Sr2MgAsP (Cmc2_1)
functional: r²SCAN and r²SCAN+rVV10
remark: signs depend on the cell's orientation
Pockels coefficient (r33): -1.65 pm/V
Pockels coefficient (r23): 1.20 pm/V
Pockels coefficient (r42): 0.99 pm/V
Pockels coefficient (r13): 0.55 pm/V
Pockels coefficient (r51): 0.16 pm/V

SeF (P1)
functional: r²SCAN and r²SCAN+rVV10
remark: signs depend on the cell's orientation
Pockels coefficient (r33): -7.76 pm/V
Pockels coefficient (r51): -4.38 pm/V
Pockels coefficient (r21): 4.01 pm/V
Pockels coefficient (r13): -3.68 pm/V
Pockels coefficient (r62): 3.38 pm/V
Pockels coefficient (r61): 3.32 pm/V

Cu2B2Se3S (C2)
functional: r²SCAN
remark: signs depend on the cell's orientation
Pockels coefficient (r63): -0.69 pm/V
Pockels coefficient (r12): 0.69 pm/V
Pockels coefficient (r61): 0.60 pm/V
Pockels coefficient (r52): -0.50 pm/V
Pockels coefficient (r32): -0.33 pm/V
Pockels coefficient (r43): -0.30 pm/V

HfZrON2 (I4mm)
functional: r²SCAN
remark: signs depend on the cell's orientation
Pockels coefficient (r51): -1.29 pm/V
Pockels coefficient (r33): 0.69 pm/V
Pockels coefficient (r13): -0.44 pm/V

K5Pr4Si4O16F (I-4)
functional: r²SCAN
remark: signs depend on the cell's orientation
Pockels coefficient (r51): 0.17 pm/V
Pockels coefficient (r13): 0.08 pm/V
Pockels coefficient (r41): 0.03 pm/V
Pockels coefficient (r63): -0.03 pm/V

Hf2ZrNi4Sb4 (I-42m)
functional: r²SCAN
remark: signs depend on the cell's orientation
Pockels coefficient (r41): 1.11 pm/V
Pockels coefficient (r63): 1.08 pm/V

Y2TeO6 (P212121)
functional: r²SCAN
remark: signs depend on the cell's orientation
Pockels coefficient (r63): 0.54 pm/V
Pockels coefficient (r52): 0.41 pm/V
Pockels coefficient (r41): 0.17 pm/V

langasite-type CNGS
functional: r²SCAN
remark: signs depend on the cell's orientation
Pockels coefficient (r11): 0.79 pm/V
Pockels coefficient (r41): -0.18 pm/V

TeSe2 (C2)
functional: r²SCAN and r²SCAN+rVV10
remark: signs depend on the cell's orientation
Pockels coefficient (r52): 1.52 pm/V
Pockels coefficient (r41): 0.49 pm/V

GaPSe3S (P1)
functional: r²SCAN and r²SCAN+rVV10
remark: signs depend on the cell's orientation
Pockels coefficient (r42): -1.97 pm/V
Pockels coefficient (r11): -1.49 pm/V
Pockels coefficient (r22): -1.35 pm/V
Pockels coefficient (r31): -1.23 pm/V
Pockels coefficient (r53): -1.18 pm/V
Pockels coefficient (r12): 0.94 pm/V

In2SnSe5 (P1)
functional: r²SCAN and r²SCAN+rVV10
remark: signs depend on the cell's orientation
Pockels coefficient (r61): -4.23 pm/V
Pockels coefficient (r11): 3.96 pm/V
Pockels coefficient (r53): -3.53 pm/V
Pockels coefficient (r23): 3.38 pm/V
Pockels coefficient (r41): 3.32 pm/V
Pockels coefficient (r52): 3.18 pm/V

ZnIn2Se4 (P-42m)
functional: r²SCAN and r²SCAN+rVV10
remark: signs depend on the cell's orientation
Pockels coefficient (r41): -4.47 pm/V
Pockels coefficient (r63): -3.19 pm/V

MgCdSi2P4 (I-4)
functional: r²SCAN
remark: signs depend on the cell's orientation
Pockels coefficient (r41): -2.94 pm/V
Pockels coefficient (r63): -2.90 pm/V
Pockels coefficient (r13): -0.24 pm/V
Pockels coefficient (r51): -0.19 pm/V

Sr3Lu4O9 (R3)
functional: r²SCAN
remark: signs depend on the cell's orientation
Pockels coefficient (r33): -2.54 pm/V
Pockels coefficient (r11): 1.83 pm/V
Pockels coefficient (r13): -0.57 pm/V
Pockels coefficient (r51): -0.26 pm/V
Pockels coefficient (r22): 0.17 pm/V
Pockels coefficient (r41): 0.08 pm/V

Ca2CdP2 (Cmc21)
functional: r²SCAN
remark: signs depend on the cell's orientation
Pockels coefficient (r33): 1.58 pm/V
Pockels coefficient (r23): 0.90 pm/V
Pockels coefficient (r51): -0.75 pm/V
Pockels coefficient (r13): 0.35 pm/V
Pockels coefficient (r42): 0.12 pm/V

calcium hexafluoroarsenate (I-42d)
functional: r²SCAN
remark: signs depend on the cell's orientation
Pockels coefficient (r41): 0.41 pm/V
Pockels coefficient (r63): -0.11 pm/V

Se2S (P1)
functional: r²SCAN and r²SCAN+rVV10
remark: signs depend on the cell's orientation
Pockels coefficient (r42): -0.46 pm/V
Pockels coefficient (r23): -0.36 pm/V
Pockels coefficient (r13): -0.30 pm/V
Pockels coefficient (r63): 0.30 pm/V
Pockels coefficient (r62): -0.28 pm/V
Pockels coefficient (r21): 0.27 pm/V

Lu7YO12 (I2_12_12_1)
functional: r²SCAN
remark: signs depend on the cell's orientation
Pockels coefficient (r52): -0.13 pm/V
Pockels coefficient (r41): -0.07 pm/V
Pockels coefficient (r63): -0.06 pm/V

Ag2Al2SeS3 (C2)
functional: r²SCAN
remark: signs depend on the cell's orientation
Pockels coefficient (r32): 1.66 pm/V
Pockels coefficient (r43): 1.53 pm/V
Pockels coefficient (r12): -1.29 pm/V
Pockels coefficient (r52): 1.19 pm/V
Pockels coefficient (r41): 1.10 pm/V
Pockels coefficient (r61): -1.08 pm/V

catangasite (P321)
functional: r²SCAN
remark: signs depend on the cell's orientation
Pockels coefficient (r11): 1.02 pm/V
Pockels coefficient (r41): -0.16 pm/V

IrSF (P3m1)
functional: r²SCAN and r²SCAN+rVV10
remark: signs depend on the cell's orientation
Pockels coefficient (r33): 5.41 pm/V
Pockels coefficient (r22): -3.84 pm/V
Pockels coefficient (r51): -3.28 pm/V
Pockels coefficient (r13): -1.90 pm/V

InAl7N8 (Cm)
functional: r²SCAN
remark: signs depend on the cell's orientation
Pockels coefficient (r11): 2.01 pm/V
Pockels coefficient (r21): -0.78 pm/V
Pockels coefficient (r31): -0.75 pm/V
Pockels coefficient (r62): -0.51 pm/V
Pockels coefficient (r53): -0.51 pm/V
Pockels coefficient (r23): -0.10 pm/V

MgBe2S3 (Cc)
functional: r²SCAN
remark: signs depend on the cell's orientation
Pockels coefficient (r13): 0.08 pm/V
Pockels coefficient (r23): 0.06 pm/V
Pockels coefficient (r31): -0.05 pm/V
Pockels coefficient (r53): 0.01 pm/V

La3InS6 (Cmc2_1)
functional: r²SCAN and r²SCAN+rVV10
remark: signs depend on the cell's orientation
Pockels coefficient (r33): 2.35 pm/V
Pockels coefficient (r13): -1.40 pm/V
Pockels coefficient (r23): -1.23 pm/V
Pockels coefficient (r51): -1.20 pm/V
Pockels coefficient (r42): -1.10 pm/V